Calculated properties

We ran r2SCAN+rVV10 on LaRbSe4 (P4/nbm) and found that its total spin moment per formula unit is 0.00 μB.

We ran DFT-LDA on Al3Np (Pm-3m) (remark: not the ground state) and found that its magnetic moment is 3.63 μB/formula unit.

When CuPt2Zr (Pmmn) is calculated with r²SCAN, the total magnetic moment is 0.00 μB/formula unit.

When Zr3Cd (Pm-3m) is calculated with r²SCAN, the total spin moment per formula unit is 0.00 μB.